Simulation summary

With r2SCAN+rVV10, we obtain for vacancy-ordered double perovskite rubidium hexabromoplatinate a cell volume (36 atoms) of 1108 Å³.
Calculations on Al3Ag2 (C2/m) with PET-OMAD-S (machine-learned potential) yield a cell volume (10 atoms) of 161.6 Å³ and a volume per atom of 16.16 Å³.
Calculations on Ag2ZnPbTe4 (I-4) with N12 yield a cell volume of 520.7 Å³ and a number of atoms in the cell of 16.
With DFT (r2SCAN), we obtain for AlTiFe2 (Fm-3m) a cell volume (Z = 4) of 193.8 Å³.